First-principles data

Formula, Symmetry, Functional, Result
CGeSi₁₄, P4̄2m, GFN1-xTB (tight binding), conventional cell volume (Z = 1) 327.6 Å³; volume per atom 20.48 Å³
Rh₂CuSn, P4/mmm, LDA, conventional cell volume (Z = 1) 56.67 Å³
AuAg₂In₃, Fmm2, PBEsol, conventional cell volume (Z = 4) 495.0 Å³
galena (PbS), -, HSE06, conventional cell volume (Z = 4) 212.6 Å³; volume per atom 26.58 Å³
Be₄Te₃O, P4̄3m, PBEsol, conventional cell volume (Z = 1) 138.7 Å³; volume per atom 17.33 Å³
PbSnO3, I4/mcm, rMS-RPBEl, conventional cell volume 277.4 Å³; number of atoms in the cell 20
HfIrGe, P6̄2m, PBEsol, conventional cell volume 145.3 Å³; number of formula units Z 3
NaYMo₂O₈, I4̄, r²SCAN+rVV10, conventional cell volume (Z = 2) 297.4 Å³
Nb3Mn2Fe, P4/mmm, MACE-MPA-0 (machine-learned potential), conventional cell volume 86.77 Å³; number of atoms in the cell 6; volume per atom 14.46 Å³
RbCd2BO3BrCl, R3, optB86b-vdW, "conventional cell volume (hexagonal axes, 27 atoms) 705.9 Å³"
TiSn₃S₇Se, P3m1, r²SCAN+rVV10, conventional cell volume 272.1 Å³; number of atoms in the cell 12
Ge₆S₂Te₃Se, Cm, PET-MAD-S 1.6 (machine-learned potential), conventional cell volume 607.0 Å³; number of atoms in the cell 24
Ba₈Zn₁₅BeO₂₄, Fmm2, r²SCANh, conventional cell volume 2506 Å³; number of formula units Z 4; volume per atom 13.05 Å³
MnFe₃Ni₂, C2/m, MACE-MPA-0 (machine-learned potential), conventional cell volume (24 atoms) 272.5 Å³
Cd₃HgTl₄Cl₄, I4̄2m, PET-OMat-S (machine-learned potential), conventional cell volume 767.3 Å³; number of formula units Z 2
Zn₄STe₃, P4̄3m, PBEsol+D3(BJ), conventional cell volume 203.2 Å³; number of formula units Z 1
LiGdSi, P-62m, r2SCAN, conventional cell volume (9 atoms) 186.0 Å³
Cs₂AgBiBr₆, I4/mmm, PBE, conventional cell volume (20 atoms) 758.2 Å³
LiIn₃, Pm3̄m, PET-OMat-S (machine-learned potential), conventional cell volume (Z = 1) 95.89 Å³
orthorhombic NiGe, Pnma, PBEsol, conventional cell volume 104.8 Å³; number of atoms in the cell 8
Cu24AsSe6S5, P1, PBEsol, conventional cell volume (36 atoms) 553.3 Å³
NpCuAsH, P4/nmm, r2SCAN, conventional cell volume (8 atoms) 120.6 Å³
Al₇N₂P₃As₂, Cm, PBEsol, conventional cell volume 488.8 Å³; number of atoms in the cell 28; volume per atom 17.46 Å³
CaO, P6₃/mmc, r²SCAN+rVV10, conventional cell volume 64.92 Å³; number of formula units Z 2
Mg6As3P, P-3m1, r²SCAN+rVV10, conventional cell volume 411.6 Å³; number of formula units Z 2; volume per atom 20.58 Å³
YAuS2, P63/mmc, r²SCAN+rVV10, conventional cell volume (8 atoms) 210.2 Å³
SbAsTe₃, C2/m, rev-vdW-DF2, conventional cell volume (Z = 4) 618.8 Å³; volume per atom 30.94 Å³
Zr₂ScB₆, R3̄m, LDA, "conventional cell volume (hexagonal axes, 27 atoms) 264.5 Å³; volume per atom 9.796 Å³"
AlB2-type YB₂, P6/mmm, optB88-vdW, conventional cell volume 36.43 Å³; number of formula units Z 1
Sr₃ZrTi₂O₉, P3̄m1, MACE-MPA-0+D3(BJ) (machine-learned potential), conventional cell volume 192.3 Å³; number of atoms in the cell 15; volume per atom 12.82 Å³
Li₂CaGe, Fm3̄m, r2SCAN, conventional cell volume (16 atoms) 286.1 Å³
Sr₃CaS₄, Cmmm, MS0, conventional cell volume 428.3 Å³; number of formula units Z 2; volume per atom 26.77 Å³